Calculations on TaNbCo₆ (space group Pmm2) with r²SCAN yield an energy above hull of 37 meV/atom, a cohesive energy of 5.39 eV/atom, a states at Fermi level of 0.73 per eV per atom, an unenhanced Sommerfeld coefficient of 13.68 mJ/(mol K²), a density of 10.49 g/cm³ and a formation energy with spin-orbit coupling of -0.049 eV/atom.
With a learned potential, quasi-harmonic to first order, at constant pressure, without any electrons' part, on a structure that the potential relaxed and DFT didn't, we obtain for HfO₂ (hafnium dioxide) (space group P2₁/c) a heat capacity at constant pressure at 300 K by a learned potential of 56.4 J/(mol K). When HfO2 (phase not stated) is measured, the heat capacity is 58.99 J/(mol K) (298 K).
With r²SCAN, we obtain for Ag3Sn with Ga on 1 of 6 Sn sites a volume change on forming from the elements of -5.09 %, a heat of formation of -0.00703 eV/atom and an energy above competing phases of 0.0055 eV/atom.
With PBEsol+DMFT, we obtain for MgCoNi₂N (space group P4/mmm) an electronic heat capacity coefficient γ of 38.580 mJ/(mol K²).
With PBEsol+DMFT, we obtain for MgCo₂AsP (space group Cm) an electronic heat capacity coefficient γ of 8.230 mJ/(mol K²).
With r2SCAN+rVV10, we obtain for K₂ZnTe₂ (space group Ibam) a vibrational entropy (50 K) of 41.0 J/(mol K), a vibrational entropy (100 K) of 100.5 J/(mol K), a vibrational entropy (200 K) of 178.0 J/(mol K), a vibrational entropy (298 K) of 226.0 J/(mol K), a vibrational entropy (600 K) of 312.0 J/(mol K) and a vibrational entropy (1000 K) of 375.5 J/(mol K).
Calculations on Ti₃Co₂₀B₆ (space group Fm-3m) with r²SCAN yield a volume at 300 K of 9.98 Å³/atom, a density at 300 K of 7.96 g/cm³, a static bulk modulus of 229 GPa, a bulk modulus at 0 K of 224 GPa, a bulk modulus at 300 K of 220 GPa and a heat capacity at constant pressure at 300 K of 635 J/(mol K).
With r²SCAN, we obtain for YZr₂Pt₉ (space group P4/mmm) an energy above hull of 0.0 meV/atom, a cohesive energy of 6.67 eV/atom, a states at Fermi level of 0.29 per eV per atom, an unenhanced Sommerfeld coefficient of 8.3 mJ/(mol K²), a density of 16.94 g/cm³ and a formation energy with spin-orbit coupling of -1.077 eV/atom.
Calculations on crystalline AuSn₄ with r²SCAN yield a volume change on forming from the elements of -0.192 %, a heat of formation of -34.60 kJ/mol and an energy above competing phases of 15.0 kJ/mol.
Calculations on CrPt₈Cu₂ (space group C2/m) with r²SCAN yield an energy above hull of 35 meV/atom, a cohesive energy of 5.34 eV/atom, a states at Fermi level of 0.87 per eV per atom, an unenhanced Sommerfeld coefficient of 22.5 mJ/(mol K²), a density of 18.08 g/cm³ and a formation energy with spin-orbit coupling of -0.172 eV/atom.
Calculations on Co₃Ge (space group Pm-3m) with PBEsol+DMFT yield an electronic heat capacity coefficient γ of 48.20 mJ/(mol K²).
With PBEsol+DMFT, we obtain for Nb2CSe2 (space group R-3m) (-2% biaxial strain in the (0001) plane) an electronic heat capacity coefficient γ of 2.655 mJ/(mol K²).
With r²SCAN, we obtain for ScZrCd₆ (space group P-6m2) an energy above hull of 3 meV/atom, a cohesive energy of 2.20 eV/atom, a states at Fermi level of 0.40 per eV per atom, an unenhanced Sommerfeld coefficient of 7.60 mJ/(mol K²) and a density of 8.03 g/cm³.
With r²SCAN, we obtain for Hf₂SnC (hafnium tin carbide) (space group R-3m) an energy above hull of 65 meV/atom, a cohesive energy of 6.67 eV/atom, a states at Fermi level of 0.44 per eV per atom, an unenhanced Sommerfeld coefficient of 4.12 mJ/(mol K²), a density of 11.55 g/cm³ and a formation energy with spin-orbit coupling of -0.769 eV/atom. In the lab, Hf2SnC (P63/mmc) shows a density of 11.8 g/cm³ (theoretical density from lattice parameters).
With r²SCAN, we obtain for Sc₂GaSn₃ (space group I4₁/amd) an energy above hull of 34 meV/atom, a cohesive energy of 3.92 eV/atom, a states at Fermi level of 0.44 per eV per atom, an unenhanced Sommerfeld coefficient of 6.18 mJ/(mol K²), a density of 6.47 g/cm³ and a formation energy with spin-orbit coupling of -0.476 eV/atom.
Calculations on AgBe2InTe4 (space group Pc) with a learned potential, harmonic, on a structure that the potential relaxed and DFT didn't yield a ratio of the lowest phonon gap's upper edge to its lower (1 if there is no gap) by a learned potential of 1.1, a zero-point energy by a learned potential of 36.0 meV per atom and a vibrational entropy at 298 K by a learned potential of 287.2 J/(mol K).
With r2SCAN+rVV10, we obtain for CsYCdSe3 (space group Cmcm) an isochoric heat capacity (50 K) of 71.4 J/(mol K), an isochoric heat capacity (100 K) of 116.4 J/(mol K), an isochoric heat capacity (200 K) of 139.8 J/(mol K), an isochoric heat capacity (298 K) of 145.2 J/(mol K), an isochoric heat capacity (600 K) of 148.2 J/(mol K) and an isochoric heat capacity (1000 K) of 149.4 J/(mol K).
Calculations on CoPtCu (space group P4/nmm) with r²SCAN yield an energy above hull of 60 meV/atom, a cohesive energy of 4.86 eV/atom, a states at Fermi level of 0.54 per eV per atom, an unenhanced Sommerfeld coefficient of 3.78 mJ/(mol K²), a density of 13.89 g/cm³ and a formation energy with spin-orbit coupling of -0.079 eV/atom.
With r2SCAN, harmonic, at constant volume, we obtain for BaPbScTaO6 (space group R3m) a harmonic heat capacity at 298 K by r2SCAN of 205 J/(mol K).
With PBEsol+DMFT, we obtain for a (110) slab of La₂Fe₂P₂N (space group C2/m) (3.5 Å film) an electronic heat capacity coefficient γ of 32.277 mJ/(mol K²).
With PBEsol+DMFT, we obtain for a (0001) slab of VCo₂Ni (space group R-3m) (12.0 Å film) an electronic heat capacity coefficient γ of 23.636 mJ/(mol K²).
With PBEsol+DMFT, we obtain for TaNbVSi₆ (space group P2) an electronic heat capacity coefficient γ of 11.079 mJ/(mol K²).
With r²SCAN, we obtain for WMo2Cr (space group P4mm) an energy above hull of 119 meV/atom, a cohesive energy of 5.56 eV/atom, a states at Fermi level of 0.46 per eV per atom, an unenhanced Sommerfeld coefficient of 4.40 mJ/(mol K²), a density of 12.07 g/cm³ and a formation energy with spin-orbit coupling of 0.120 eV/atom.
With r2SCAN+rVV10, we obtain for SrCa₃Cu₄ (space group P3m1) an energy above hull of 13 meV/atom, a cohesive energy of 3.20 eV/atom, a states at Fermi level of 0.46 per eV per atom, an unenhanced Sommerfeld coefficient of 8.64 mJ/(mol K²) and a density of 3.52 g/cm³.